melt-quenched amorphous Fe–Al–B (74 at.% Fe, 13 at.% Al and 13 at.% B) by r²SCAN (remark: a learned potential made the glass) → specific heat capacity in the harmonic approximation at 100 K 0.240 J/(g K), specific heat capacity in the harmonic approximation at 150 K 0.346 J/(g K), specific heat capacity in the harmonic approximation at 200 K 0.408 J/(g K), specific heat capacity in the harmonic approximation at 250 K 0.446 J/(g K), specific heat capacity in the harmonic approximation at 300 K 0.471 J/(g K), specific heat capacity in the harmonic approximation at 400 K 0.498 J/(g K)
Ge₂La₆S₁₄Zn [P3] by r²SCAN → B0 63 GPa
Cl₈Na₂Sc₃ [Cm] by r2SCAN shifted to the HSE06 gap → refractive index extrapolated to infinite wavelength 2.05, ε∞ 4.20, refractive index at a wavelength of 589 nm 2.55, long-wavelength birefringence 0.410, Δn at 589 nm 1.171, energy at which direct absorption first reaches 1 per micrometre 1.58 eV
Y₂Zn [I4/mmm] by r²SCAN → volume per atom 26.3 A^3/atom
rhombohedral Ba₂BiO₆Ta, +2% biaxial strain in the (10-10) plane by PET-OMat-S (machine-learned potential) → energy difference ΔE with respect to the unstrained lattice 3.734 meV atom⁻¹, average in-plane stress (tensile positive) 2.886 GPa
Ag3TaS4 [P-43m], interstitial Ag by HSE → (1+/0) donor level above the valence band 2.03 eV, (1+/0) donor level below the conduction band 0.75 eV, (0/1-) acceptor level above the valence band 2.69 eV, (0/1-) acceptor level below the conduction band 0.09 eV
NpO2F2 [R-3m] by HSE → ε∞ 2.62, RI 1.62, optical birefringence 0.101, R (below Eg) 0.056, αe 6.34 Å³ per formula unit
Hf2SiPTe2 [P-4m2] by DFT-LDA → DOS within ~0.2 eV of EF 0.236 states/eV per atom
CGe₂ [Imm2] by AM05 → DOS within ~0.2 eV of EF 0.062 states/eV per atom
BiS₂ [C2/m] by r2SCAN with spin–orbit coupling (remark: The undoped crystal's own electrons and holes change the coefficient by 10 μV/K or more up to 10¹⁸ per cm³ at 900 K, and the second set's often at heavier doping and lower temperature too. Those values hang on the gap, and on giving electrons and holes the same relaxation time. r2SCAN usually makes a gap too narrow. HSE06 gives these bands a gap of 1.47 eV) → equilibrium electron-hole pair density of the undoped crystal at 600 K 6e+15 cm^-3, equilibrium electron-hole pair density of the undoped crystal at 900 K 4.1e+17 cm^-3
Rh4Au2Ni5 [P-1], on the lattice of Co2Rh4Ni5 by PBEsol+DMFT → largest persistent d-electron local moment in the paramagnet 0.229 μB, instantaneous d-shell moment (maximum over sites) 1.258 μB, quasiparticle mass renormalization 1.589
tetragonal CuInSe₂ (110) deposited on B3 BeTe (110) by HSE (remark: this method missed its lab check) → electron barrier from BeTe into CuInSe₂ -1.83 eV
CdGa₄Sb₄Te [Cm] by HSE → volume per atom 30.0 A^3/atom
AlIrMgTi [F4̄3m], substitutional boron impurity at the aluminum site by r2SCAN with HSE06 band edges → no. of unpaired electrons for defect charge 0 0.00, no. of unpaired electrons for defect charge -1 1, no. of unpaired electrons for defect charge -2 0.00
Ag₂F₈Pt [C2/m] by r²SCAN → effective mass of electrons at an angle of 16° to the crystallographic c axis 3.0 m₀, me* at 16° from the (100) plane normal 7.2 m₀, me* along b 13 m₀
Cs₃I₉Y₂ [R3̄c] by r²SCAN → ρ_calc 4.29 g cm⁻³, energy above the convex hull of competing phases -1 meV atom⁻¹, cohesive energy 3.28 eV/atom